First-principles data

formula; space group; system; theory; remark; result; lab value
ZrV2O4; Imma; -; HSE06+BSE; -; binding energy of the lowest direct exciton 0.519 eV; -
Sr2LaTaO6; C2/m; -; HSE06+BSE; doubtful; "binding energy of the lowest direct exciton 0.732 eV; energy of the lowest bright exciton 4.866 eV; refractive index at 589 nm with excitons 2.134"; -
perovskite KZnF3; Pm-3m; at 5 GPa; HSE06+BSE; -; "binding energy of the lowest direct exciton 1.409 eV; energy of the lowest bright exciton 7.383 eV; refractive index at 589 nm with excitons 1.560"; KZnF3 (Pm-3m) at ambient pressure: refractive index 1.53 (at 589 nm)
C5N4; R3c; +6.75% shear strain between [1-100] and [11-20]; HSE06+BSE; -; "binding energy of the lowest direct exciton 3.234 eV; energy of the lowest bright exciton 5.403 eV; refractive index at 589 nm with excitons 1.666"; -
AlAsO4; P3121; -; HSE06+BSE; -; "binding energy of the lowest direct exciton 1.507 eV; energy of the lowest bright exciton 5.316 eV; refractive index at 589 nm with excitons 1.660"; refractive index 1.596 (trigonal, at 589.6 nm)
hexagonal La2O3; -; +2.4% shear strain between [0001] and [1-100]; HSE06+BSE; doubtful; "binding energy of the lowest direct exciton 0.476 eV; refractive index at 589 nm with excitons 2.201"; unstrained La2O3 (P-3m1): refractive index 2
H8TiN2F6; P-3m1; at 3 GPa; HSE06+BSE; -; "binding energy of the lowest direct exciton 3.340 eV; energy of the lowest bright exciton 4.966 eV; onset of strong absorption (10 per μm) 4.901 eV; reflectance at 589 nm 5.698 %; refractive index at 589 nm 1.627"; -
orthorhombic SiS2; -; -0.75% uniaxial strain along [010]; HSE06+BSE; -; "binding energy of the lowest direct exciton 0.962 eV; refractive index at 589 nm with excitons 2.229"; -
Cs3TaS2Se2; Fmm2; +2% biaxial strain in the (001) plane; HSE06+BSE; -; "binding energy of the lowest direct exciton 1.360 eV; energy of the lowest bright exciton 2.362 eV"; -
BaTl2Se2O8; R-3m; -; HSE06+BSE; -; "binding energy of the lowest direct exciton 1.350 eV; refractive index at 589 nm with excitons 2.006"; -
C2HgN2O2; C2/m; -; HSE06+BSE; -; binding energy of the lowest direct exciton 1.524 eV; -
CS2; Pbcn; at 2 GPa; HSE06+BSE; -; binding energy of the lowest direct exciton 1.552 eV; -
BiInO3; Pmc2_1; -; HSE06+BSE; -; "binding energy of the lowest direct exciton 0.398 eV; refractive index at 589 nm with excitons 2.449"; -
Cs2SnF2Br4; C2/m; -; HSE06+BSE; -; "binding energy of the lowest direct exciton 1.684 eV; energy of the lowest bright exciton 2.607 eV"; -
SiN2; Pa-3; -; HSE06+BSE; -; "binding energy of the lowest direct exciton 0.442 eV; refractive index at 589 nm with excitons 2.245"; -
Kr; Im-3m; -; HSE06+BSE; -; "binding energy of the lowest direct exciton 2.042 eV; energy of the lowest bright exciton 6.600 eV; refractive index at 589 nm with excitons 1.471"; Kr (solid, Fm-3m): exciton binding energy 1.5 eV (single crystal, n=1 Frenkel exciton), refractive index 1.367 (at 589 nm, 67 K)